Calculated properties

At the r2SCAN+rVV10 level, MgAl2TeSe3 (P1) shows an average on-site force constant of Mg of 90 N/m, an average on-site force constant of Al of 166 N/m, an average on-site force constant of Te of 121 N/m and an average on-site force constant of Se of 128 N/m.
At the r2SCAN+U+rVV10 level, Mn2IBr2F (P3m1) shows a heat of formation of -1.46 eV atom⁻¹.
According to DFT (r2SCAN), MnCrVS4 (Cm) has an atomic volume of 17.0 Å3/atom.
According to DFT (r2SCAN), MnCoAl5 (P4/mmm) has a mean formation energy of a set of vacancies of 0.89 eV.
According to HISS, CdGaAlSeS2Te (P1) (remark: doubtful) has a direction-averaged hole mass mh (harmonic mean) of 0.958 mₑ.
At the DFT (r2SCAN) level, Sr2BN2I (P21/m) shows an electron effective mass of 0.37 mₑ.
At the DFT (r2SCAN) level, Ge6N7 (P6/m) shows a shear modulus of 33 GPa and an E-modulus of 83 GPa.
According to DFT (r2SCAN), TiMoB2 (Amm2) has a ρ of 6.70 g/cm3, an energy above the convex hull of competing phases of -16 meV/atom, a cohesive energy (E_coh) of 6.54 eV atom⁻¹ and an electronic DOS g(EF) of 0.17 per eV per atom.
According to hybrid DFT (HSE06), Al2SeS2 (I41md) has a computed direct gap Eg^dir of 4.00 eV.
According to r2SCAN+U, NaNi2IO6 (R-3) has a bulk modulus B of 63 GPa.
According to DFT (r2SCAN), Ca2Pt2Au (C2/c) has a bare conduction-electron plasma energy Ep of 3.43 eV, a minimum Drude plasma frequency over polarization directions of 2.97 eV, a lowest plasmon energy of 10.69 eV, a solar absorptance of an opaque sample of 48 %, a daylight transmittance of a 10 nm film of 30 % and a bandwidth of hyperbolic dispersion of 0.00 eV.
At the vdW-DF-C09 level, AgSc2AsSe2 (I-4m2) shows a lowest q = 0 optical phonon frequency ν_opt (minus sign if imaginary) of 23.71 cm-1.